Calculated properties

r²SCAN run on Sn₄Sr₃Zn₄ in Immm finished: energy above hull = 21 meV/atom, cohesive energy = 2.71 eV/atom, states at Fermi level = 0.26 per eV per atom, unenhanced Sommerfeld coefficient = 6.8 mJ/(mol K²), density = 5.70 g/cm³, formation energy with spin-orbit coupling = -0.501 eV/atom
r²SCAN run on HfSe in Pnma finished: energy above hull = 100 meV/atom, cohesive energy = 5.68 eV/atom, states at Fermi level = 0.27 per eV per atom, unenhanced Sommerfeld coefficient = 1.28 mJ/(mol K²), density = 10.8 g/cm³, formation energy with spin-orbit coupling = -1.226 eV/atom
r²SCAN run on In2SnSiP4 in Fmm2 finished: energy above hull = 93 meV/atom, cohesive energy = 3.44 eV/atom, states at Fermi level = 0.06 per eV per atom, unenhanced Sommerfeld coefficient = 1.20 mJ/(mol K²), density = 4.40 g/cm³, formation energy with spin-orbit coupling = -0.154 eV/atom
r²SCAN run on Cu₂Mn₂Pd₂Pt in C2/m finished: energy above hull = 66 meV/atom, cohesive energy = 4.38 eV/atom, states at Fermi level = 0.43 per eV per atom, unenhanced Sommerfeld coefficient = 7.07 mJ/(mol K²), density = 10.97 g/cm³, formation energy with spin-orbit coupling = -0.355 eV/atom
r²SCAN run on In₂Pd₅Rh in Pbam finished: energy above hull = 76 meV/atom, cohesive energy = 4.23 eV/atom, states at Fermi level = 0.91 per eV per atom, unenhanced Sommerfeld coefficient = 17.04 mJ/(mol K²), density = 11.33 g/cm³
r²SCAN run on Nb3Mo2 in I4/mmm finished: energy above hull = 0.0 meV/atom, cohesive energy = 6.23 eV/atom, states at Fermi level = 0.63 per eV per atom, unenhanced Sommerfeld coefficient = 7.40 mJ/(mol K²), density = 9.23 g/cm³ [experimental value: Nb0.6Mo0.4 (alloy, bcc, Im-3m): Sommerfeld coefficient = 2.87 mJ/(mol K²)]
r²SCAN run on GaY₅Zn₄ in P4/mmm finished: energy above hull = 17 meV/atom, cohesive energy = 3.38 eV/atom, states at Fermi level = 0.82 per eV per atom, unenhanced Sommerfeld coefficient = 19.3 mJ/(mol K²), density = 5.68 g/cm³
r²SCAN run on Ir₃NiRh₁₂ in P4/mmm finished: energy above hull = 18 meV/atom, cohesive energy = 5.71 eV/atom, states at Fermi level = 1.11 per eV per atom, unenhanced Sommerfeld coefficient = 41.9 mJ/(mol K²), density = 14.22 g/cm³, formation energy with spin-orbit coupling = -0.006 eV/atom
r²SCAN run on BaSrRh4Sn2 in P-6m2 finished: energy above hull = 53 meV/atom, cohesive energy = 4.50 eV/atom, states at Fermi level = 0.60 per eV per atom, unenhanced Sommerfeld coefficient = 11.28 mJ/(mol K²), density = 7.44 g/cm³, formation energy with spin-orbit coupling = -0.486 eV/atom
r²SCAN run on AlTi₆Zn in P4/mmm finished: energy above hull = 20 meV/atom, cohesive energy = 4.34 eV/atom, states at Fermi level = 0.87 per eV per atom, unenhanced Sommerfeld coefficient = 16.48 mJ/(mol K²), density = 4.81 g/cm³
r²SCAN run on Ti₇Zn in I4/mmm finished: energy above hull = 44 meV/atom, cohesive energy = 4.31 eV/atom, states at Fermi level = 1.12 per eV per atom, unenhanced Sommerfeld coefficient = 21.20 mJ/(mol K²), density = 4.94 g/cm³
r²SCAN run on La₂MnN₃ in P1 finished: energy above hull = 9 meV/atom, cohesive energy = 5.51 eV/atom, states at Fermi level = 0.12 per eV per atom, unenhanced Sommerfeld coefficient = 1.68 mJ/(mol K²), density = 6.79 g/cm³
r²SCAN run on L12 Ag₃In finished: energy above hull = 13 meV/atom, cohesive energy = 2.79 eV/atom, states at Fermi level = 0.29 per eV per atom, unenhanced Sommerfeld coefficient = 2.76 mJ/(mol K²), density = 9.92 g/cm³
r²SCAN run on Co₂Ge₂Zr in I4/mmm finished: energy above hull = 47 meV/atom, cohesive energy = 5.00 eV/atom, states at Fermi level = 0.48 per eV per atom, unenhanced Sommerfeld coefficient = 5.70 mJ/(mol K²), density = 8.08 g/cm³
r²SCAN run on IrRh₂Ta₃ in P4/mmm finished: energy above hull = 53 meV/atom, cohesive energy = 7.53 eV/atom, states at Fermi level = 0.71 per eV per atom, unenhanced Sommerfeld coefficient = 10.08 mJ/(mol K²), density = 16.6 g/cm³, formation energy with spin-orbit coupling = -0.556 eV/atom
r²SCAN run on Ag6Zn4Al in Cmcm finished: energy above hull = 66 meV/atom, cohesive energy = 2.42 eV/atom, states at Fermi level = 0.22 per eV per atom, unenhanced Sommerfeld coefficient = 5.6 mJ/(mol K²), density = 8.78 g/cm³
r²SCAN run on Pd6GeSb2 in P-62m finished: energy above hull = 8 meV/atom, cohesive energy = 4.19 eV/atom, states at Fermi level = 0.48 per eV per atom, unenhanced Sommerfeld coefficient = 10.08 mJ/(mol K²), density = 10.52 g/cm³, formation energy with spin-orbit coupling = -0.457 eV/atom
r²SCAN run on Ga₅V₂ in P4/mbm finished: energy above hull = 0.0 meV/atom, cohesive energy = 3.67 eV/atom, states at Fermi level = 0.19 per eV per atom, unenhanced Sommerfeld coefficient = 3.15 mJ/(mol K²), density = 6.92 g/cm³ [experimental value: Sommerfeld coefficient = 16.73 mJ/(mol K²)]
r²SCAN run on Ta₈Tc in I4/mmm finished: energy above hull = 25 meV/atom, cohesive energy = 7.90 eV/atom, states at Fermi level = 0.91 per eV per atom, unenhanced Sommerfeld coefficient = 19.26 mJ/(mol K²), density = 16.25 g/cm³, formation energy with spin-orbit coupling = -0.134 eV/atom
r²SCAN run on Gd5YN6 in C2/m finished: energy above hull = 2 meV/atom, cohesive energy = 6.22 eV/atom, states at Fermi level = 0.02 per eV per atom, unenhanced Sommerfeld coefficient = 0.6 mJ/(mol K²), density = 8.69 g/cm³
r²SCAN run on MgSr₂Zn₆ in P3̄m1 finished: energy above hull = 74 meV/atom, cohesive energy = 1.73 eV/atom, states at Fermi level = 0.49 per eV per atom, unenhanced Sommerfeld coefficient = 10.44 mJ/(mol K²), density = 5.09 g/cm³
r²SCAN run on Zr2TiPd4P4 in Pm finished: energy above hull = 25 meV/atom, cohesive energy = 5.19 eV/atom, states at Fermi level = 0.12 per eV per atom, unenhanced Sommerfeld coefficient = 3.2 mJ/(mol K²), density = 7.22 g/cm³
r²SCAN run on Al₆CaPt in P4/mmm finished: energy above hull = 25 meV/atom, cohesive energy = 4.19 eV/atom, states at Fermi level = 0.31 per eV per atom, unenhanced Sommerfeld coefficient = 5.84 mJ/(mol K²), density = 4.26 g/cm³, formation energy with spin-orbit coupling = -0.525 eV/atom
r²SCAN run on Ag₂Mg₃Zn₉ in Immm finished: energy above hull = 92 meV/atom, cohesive energy = 1.76 eV/atom, states at Fermi level = 0.29 per eV per atom, unenhanced Sommerfeld coefficient = 9.7 mJ/(mol K²), density = 6.20 g/cm³